{"compound": "MgRh6P4", "space_group": "P-6m2", "system": "(11-22) surface", "method": "r2SCAN", "surface formation energy [J m-2]": 1.45}
{"compound": "BaSrO2", "space_group": "P4/mmm, No. 123", "system": "electrons as charge carriers", "method": "HSE06 + spin-orbit coupling", "S (300 K, doping 1e+18 cm⁻³) [uV/K]": -506, "S (300 K, doping 1e+19 cm⁻³) [uV/K]": -311, "S (300 K, doping 1e+20 cm⁻³) [uV/K]": -138, "S (300 K, doping 1e+21 cm⁻³) [uV/K]": -35}
{"compound": "K3Ag3As2", "space_group": "R-3m", "system": "As vacancy", "method": "r²SCAN+rVV10 with HSE06 band edges", "zero-phonon line energy E_ZPL for capture of a hole by the defect with charge 0 [eV]": 1.49, "structural relaxation energy after a defect of charge 0 captures a hole [eV]": 0.18, "avg. phonon energy (h⁺ capture at q = 0) [meV]": 16, "S (Huang–Rhys, lower bound) for h⁺ capture at q = 0": 11.1, "classical energy barrier for hole capture by multiphonon emission at charge 0 [eV]": 2.41, "vertical emission energy for radiative hole capture by the 0 state [eV]": 1.31}
{"compound": "Pa4OsRh3", "space_group": "Pmm2, No. 25", "method": "r2SCAN", "bandgap calculated with spin–orbit coupling (SOC) [eV]": 0.00}
{"compound": "KZnInSe3", "space_group": "P2_1/m, No. 11", "method": "r²SCAN+rVV10", "mean Bader charge on potassium atoms [e]": 0.82, "mean Bader charge on zinc atoms [e]": 0.77, "mean Bader charge on indium atoms [e]": 1.25, "mean Bader charge on selenium atoms [e]": -0.95}
{"compound": "a-S28Te26Sb24Se22", "method": "r²SCAN+rVV10", "mass density ρm [g cm⁻³]": 4.828, "Young modulus [GPa]": 19.335, "avg. bond length [angstrom]": 2.599, "formation energy E_f [eV/atom]": -0.062}
{"compound": "WO3", "space_group": "Im-3, No. 204", "method": "r2SCAN", "E(VB) − E(VB−1) [eV]": 0.00}
{"compound": "Sc4Ga3Ge", "space_group": "Pmm2, No. 25", "system": "neutral antisite Ge on the Sc sublattice (Ge_{Sc}) (next to 6 Ga and 1 Ge), simulation box of 32 atoms", "method": "r2SCAN", "density of states N(E) averaged over approximately EF ± 0.4 eV [states/eV per atom]": 0.630}
{"compound": "Na2BiAcF8", "space_group": "Pmmm, No. 47", "method": "r²SCAN + spin-orbit coupling", "r²SCAN energy gap with spin-orbit interaction [eV]": 4.47}
{"compound": "KGaF4", "space_group": "P4/mmm, No. 123", "method": "HSE06+BSE", "binding energy of the first direct exciton [eV]": 1.885, "lowest dipole-allowed exciton energy [eV]": 6.216, "RI at 589 nm (incl. excitons)": 1.477}
{"compound": "P-4m2 InGaSb2(100) [zincblende (110)] on P21/c Pb2O3(100)", "method": "r²SCAN+rVV10 with HSE06 band edges", "valence-band offset (InGaSb2 minus Pb2O3) [eV]": 1.36, "conduction-band offset (InGaSb2 minus Pb2O3) [eV]": -0.52}
{"compound": "TlErGeBr6", "space_group": "P312, No. 149", "method": "r²SCAN+rVV10", "closest Er–Br contact distance [angstrom]": 2.77, "closest Ge–Br contact distance [angstrom]": 2.79, "closest Tl–Br contact distance [angstrom]": 3.25}